Computed values

HSE run on Nb₃TeBr₄Cl₃ (P3m1, no. 156) finished: calculated least direct gap = 1.59 eV, calculated band gap with spin-orbit coupling = 1.58 eV, calculated least direct gap with spin-orbit coupling = 1.58 eV
r2SCAN+U run on Ba2HfMoO6 (I4/mmm) finished: shear modulus = 93.6 GPa, Young's modulus = 238 GPa, Poisson ratio = 0.27, density = 7.59 g/cm³, hydrostatic bulk modulus = 172 GPa, universal anisotropy index = 0.46
HSE03 run on Ba₂Ca₃Ag₂ (C2/m, no. 12), (110) facet, 12.6 Å slab finished: calculated band gap = 0.0 eV
r²SCAN run on Hf₂RuPdBi₂ (I4̄2d, no. 122) finished: energy above hull = 31 meV/atom, cohesive energy = 5.13 eV/atom, density = 12.36 g/cm³, formation energy with spin-orbit coupling = -0.465 eV/atom